LaY3O4I4 in I4mm | vdW-DF-cx | volume of the unit cell (Z = 2) 573.5 Å³
AgNaIn2Te4 in Amm2 | DFT-PBEsol | unit cell volume 555.6 Å³ | number of atoms in the cell 16
Sr3Cu2Fe2O5Se2 in I4/mmm | DFT-r2SCAN | unit cell volume (28 atoms) 422.0 Å³
Pb2HgSnTe4 in P4mm | DFT-r2SCAN | volume of the unit cell (8 atoms) 260.8 Å³
NaNb4(PO4)6 in R-3 | DFT-r2SCAN | volume of the conventional unit cell (hexagonal axes) 1474 Å³ | number of atoms in the cell 105 | volume per atom 14.04 Å³
TlAgSe in P4/nmm | DFT-r2SCAN | unit cell volume (Z = 2) 155.2 Å³
Sn2Sc2Te5 in P-3m1 | vdW-DF2 | cell volume V 317.5 Å³ | number of formula units Z 1 | volume per atom 35.27 Å³
AgBiV2O7 in C2 | PET-OMAD-S (machine-learned potential) | unit cell volume 325.6 Å³ | number of formula units Z 2
PbSi5 in C2/m | DFT-PBEsol | unit-cell volume 544.9 Å³ | number of formula units Z 4 | volume per atom 22.71 Å³
ordered Zr0.75Ti0.25O2 in I-42m | MACE-MPA-0+D3(BJ) (machine-learned potential) | unit cell volume (24 atoms) 271.9 Å³
BeCdGe2As4 in I-4 | DFT-PBEsol | unit cell volume (Z = 2) 356.0 Å³
In2Ge2Te7 in Fd-3m | DFT-r2SCAN | unit cell volume (Z = 8) 2828 Å³ | volume per atom 32.13 Å³
ThClF3 in C2/m | DFT-HSE06 | cell volume 404.4 Å³ | number of atoms in the cell 20
CsRbY2Ti3O10 in P-1 | DFT-r2SCAN | unit cell volume (Z = 2) 470.2 Å³
FeSi-type PdAl | DFT-HSE06 | unit cell volume 115.1 Å³ | number of atoms in the cell 8 | volume per atom 14.38 Å³
Al4NP3 in P3m1 | r2SCAN+rVV10 | cell volume V 141.8 Å³ | number of formula units Z 1
Cs3Y6Sb2AsTe6 in P-31m | r2SCAN+rVV10 | cell volume V 626.6 Å³ | number of atoms in the cell 18
Hf2TiVO8 in Pmmn | SevenNet-l3i5 (machine-learned potential) | unit cell volume 278.5 Å³ | number of formula units Z 2
MgPdIn in F-43m | DFT-r2SCAN | unit cell volume (12 atoms) 252.7 Å³ | volume per atom 21.06 Å³
HfSi5N8 in I-4 | PET-OMat-S (machine-learned potential) | unit cell volume (28 atoms) 299.1 Å³
Os2B in P63/mmc | DFT-r2SCAN | unit cell volume 69.54 Å³ | number of atoms in the cell 6
ordered Sb2Te2Se0.5S0.5 in P2/m | DFT (LDA) | volume of the conventional unit cell 289.9 Å³ | number of atoms in the cell 10
VPbSSe3 in P3m1 | PBE+D3(BJ) | cell volume 132.7 Å³ | number of formula units Z 1
SrSe4 in Cmmm | DFT (LDA) | cell volume V 255.1 Å³ | number of atoms in the cell 10
Cd4Cu2S5O in C2/m | DFT-PBEsol | cell volume V 425.9 Å³ | number of atoms in the cell 24
PbSnF2Cl2 in P4mm | DFT (LDA) | volume of the unit cell (Z = 1) 111.8 Å³
Zr2BN in Cmcm | DFT-PBEsol | unit cell volume 201.5 Å³ | number of atoms in the cell 16
LaPdIn in P-6m2 | DFT-PBEsol | cell volume (Z = 1) 71.88 Å³
Al2AsP in P-4m2 | MACE-MPA-0 (machine-learned potential) | unit cell volume 87.77 Å³ | number of formula units Z 1
SnO in Pca21 | r2SCAN+rVV10 | unit cell volume (8 atoms) 152.1 Å³
ScMnFe3Co in R3m | DFT-r2SCAN | cell volume V (hexagonal axes) 245.4 Å³ | number of formula units Z 3
Y5S4 in R-3m | DFT-r2SCAN | conventional cell volume (hexagonal axes, Z = 3) 615.9 Å³